Q: What does r2SCAN with HSE06 band edges give for a fluorine atom occupying an oxygen lattice site in LiPrO2 (lithium praseodymium oxide) [#14] (4e (0.07, 0.63, 0.8), under optimal growth conditions for forming this defect) (remark: further charges may be stable)?
A: The formation energy (E_F = E_g/2) is -0.91 eV.

Task: estimate the DFT (PBEsol) result for Hf3ScGe4Sb4 [Pmm2].
Answer: N(E) within ~0.4 eV of E_F 0.410 states/eV per atom and energy difference ΔE with respect to the I4mm ordered configuration 1.578 meV per atom

Task: estimate the r2SCAN meta-GGA result for the Sr-Cu-Ga compound SrCu2Ga3 [#191].
Answer: volume-normalised absorption cross-section of a small spherical particle in water over 400–700 nm 19 μm²/μm³ and volume-normalised absorption cross-section of a small spherical particle in water over 700–1350 nm 3.7 μm²/μm³

Q: What does r2SCAN+U give for Mg2NbMoO6 (magnesium niobium molybdenum oxide) [#146]?
A: The Pugh's ratio B/G is 1.99, the longitudinal sound velocity is 7.76 km/s, the v_t is 4.26 km/s, the mean acoustic wave velocity is 4.75 km/s, the Debye temperature θ_D is 633 K and the minimum lattice thermal conductivity is 1.8 W m-1 K-1.

Q: What does r2SCAN+rVV10 give for NbIrS4 (niobium iridium sulfide) [#31]?
A: The electron occupation of the 5d subshell per iridium atom is 7.4, the band center ε_5d − E_VBM of occupied Ir states is -3.49 eV, the electron occupation of the 4d subshell per niobium atom is 3.9, the electron occupation of the 3p subshell per sulfur atom is 4.4 and the band center ε_3p − E_VBM of occupied S states is -3.35 eV.

Task: estimate the r2SCAN+rVV10 result for O5 Pt1 Se1 [#143].
Answer: mean atomic volume 13.2 Å³ per atom

Q: What does r2SCAN meta-GGA give for Ag2 Mg1 S4 Si1 [#121] (remark: signs depend on the cell's orientation)?
A: The bare electronic contribution to r41 is 0.36 pm/V and the bare electronic contribution to r63 is 0.41 pm/V.

Q: What does r2SCAN meta-GGA give for Cu4FeSe4 [I-42m]?
A: The modulus of elasticity in shear is 26.4 GPa, the Young's modulus is 70.4 GPa, the Poisson ratio is 0.33, the calculated density is 6.02 g/cm^3, the bulk modulus −V(∂P/∂V) is 70.4 GPa and the universal elastic anisotropy (A_U) is 0.43.

Q: What does RPA+ on HSE06's orbitals give for zinc interstitial migration in ordered zinc-blende SiGe (net charge 0) (remark: HSE06's gap at that k-point is only 0.38 eV in one structure, and the RPA is unsure at small gaps; The program warned of gap_may_close)?
A: The E_mig for diffusion in three dimensions is 1.03 eV.

Q: What does r2SCAN meta-GGA give for Er2NiAs2 (erbium nickel arsenide) [#194]?
A: The average net Bader charge per Er atom is 1.71 e, the average net Bader charge per Ni atom is -0.45 e and the average net Bader charge per As atom is -1.49 e.

Task: estimate the r2SCAN+rVV10 result for Cs2NaGdSb2 (cesium sodium gadolinium antimonide) [#72].
Answer: electron effective mass 2.10 m_e

Task: estimate the r2SCAN+rVV10 result for K5NaO2Cl2 [Amm2].
Answer: sodium electric field gradient (V_zz) -5.15 ×10²¹ V/m², quadrupole asymmetry parameter for sodium 0.07, magnitude of the Na quadrupole coupling constant 13.0 MHz, highest Na NQR frequency 6.48 MHz, oxygen electric field gradient (V_zz) 1.49 ×10²¹ V/m² and quadrupole asymmetry parameter for oxygen 0.10

Q: What does r2SCAN shifted to the HSE06 gap give for Sr2BeO3 (strontium beryllium oxide) [#64]?
A: The long-wavelength refractive index is 1.81, the high-frequency dielectric constant is 3.28, the refractive index at 589 nm is 1.84, the long-wavelength refractive-index anisotropy is 0.037, the birefringence at 589 nm is 0.042 and the ν_d is 48.

Q: What does r2SCAN meta-GGA give for the (103) surface of AgCuIn2S4 [I-42m] (ending in half a plane of Ag over S, from the bulk band edges)?
A: The surface ionization potential (IP) is 5.32 eV.

Q: What does r2SCAN meta-GGA give for SrCdZnO3 (strontium cadmium zinc oxide) [#11]?
A: The computed band-gap energy is 1.72 eV.

Task: estimate the r2SCAN meta-GGA result for the Ni-Au-Ga compound NiAuGa4 [#123].
Answer: magnitude of the Ga quadrupole coupling constant 19.3 MHz and highest Ga NQR frequency 11.0 MHz